| crystal | symmetry | system | method | remark | surface energy [J/m2] |
|---|---|---|---|---|---|
| In2Te | P-3m1, no. 164 | (10-10) surface | r2SCAN+rVV10 | - | 0.40 |
| As2BaGa2 | P21/c, no. 14 | (100) surface, Ba termination above As | r2SCAN+rVV10 | - | 0.66 |
| Al3Co2 | R-3m, no. 166 | (10-11) surface, thickness t = 4.7 Å | EAM (force field) | - | 1.43 |
| Fe4GaMn | P-1, no. 2 | (10-1) surface | DFT-r2SCAN | - | 1.92 |
| Mg2O5Te | Cmcm, no. 63 | (100) surface | DFT-r2SCAN | - | 0.93 |
| CuSn2 | Pnma, no. 62 | (001) surface, thickness t = 5.9 Å | DFT-HSE06 | doubtful: it includes the strain energy of another functional's geometry | 0.37 |
| ThNi5 | P6/mmm | (21-31) surface | DFT-r2SCAN | - | 2.16 |
| Co2GaIr | F-43m, no. 216 | (110) surface, thickness t = 8.2 Å | DFT-PBEsol | - | 2.05 |
| B2Pd13 | P-1, no. 2 | (103) surface, B2Pd13 termination above B2Pd13 | DFT-r2SCAN | - | 1.59 |
| AlO3Rb3 | P-1, no. 2 | (100) surface | DFT-r2SCAN | - | 0.26 |
| ordered In0.75Al0.25Sb | P-43m, no. 215 | (310) surface | DFT-r2SCAN | - | 0.59 |
| AlLa3Mg | Cmcm, no. 63 | (001) surface, thickness t = 10.9 Å | DFT-HSE06 | doubtful: it includes the strain energy of another functional's geometry | 0.78 |
| BGa2N2P | Imm2, no. 44 | (100) surface, thickness t = 9.6 Å | r2SCAN+rVV10 | - | 1.43 |
| O6SbTlW | Ima2, no. 46 | (011) surface | r2SCAN+rVV10 | - | 0.93 |
| S2Sc5Se6 | P21, no. 4 | (001) surface | DFT-r2SCAN | - | 0.33 |
| Ba2H4Si | Imm2, no. 44 | (101) surface | r2SCAN+rVV10 | may be polar | 0.54 |
| MnCr2VTe6 | R-3 | (10-11) surface | DFT-r2SCAN | - | 0.54 |
| Pd16Si7Zr6 | R3m, no. 160 | (10-11) surface | DFT-r2SCAN | - | 1.55 |
| η-Mn3N2 | I4/mmm, no. 139 | (101) surface, thickness t = 8.2 Å | DFT-r2SCAN | not the ground state | 1.77 |
| Chevrel-phase Mo6S8Tb | - | (10-11) surface, a half layer of Tb termination above S | DFT-r2SCAN | - | 0.64 |
| O6SbSr2Y | P21/c, no. 14 | (010) surface, O termination above O and SrO | DFT-r2SCAN | - | 1.39 |
| KScRu2O6 | Imm2 | (100) surface, 8.4 Å film | SevenNet-l3i5 (machine-learned potential) | - | 0.77 |
| Rb2Se2Zn | Ibam, no. 72 | (010) surface | r2SCAN+rVV10 | - | 0.24 |
| LiPd6Pt | Fm-3m | (111) surface | DFT-r2SCAN | - | 1.54 |
| Co3In2Sn2 | Immm, no. 71 | (101) surface | DFT-r2SCAN | - | 0.97 |
| ordered KGa0.5Al0.5Sn2 | P21, no. 4 | (101) surface | DFT-r2SCAN | - | 0.45 |
| Cd4Se3S | Pmn21 | (100) surface | DFT-r2SCAN | - | 0.35 |
| FeSbZr | P63mc, no. 186 | (11-20) surface, thickness t = 10.8 Å | DFT-HSE06 | doubtful: it includes the strain energy of another functional's geometry | 1.17 |
| Ba3IrO6Sr | R-3c, no. 167 | (11-20) surface, 2 Ba termination above 2 O | DFT-r2SCAN | - | 0.77 |
| Ga2NP | Pmc21 | (110) surface, 6.1 Å film | r2SCAN+D3(BJ)-ATM | - | 0.90 |
| CuGeSc | F-43m, no. 216 | (100) surface | DFT-r2SCAN | - | 1.54 |
| Al3Ho2Si2 | C2/m, no. 12 | (010) surface, Al3Ho2Si2 termination above Al3Ho2Si2 | DFT-r2SCAN | - | 1.37 |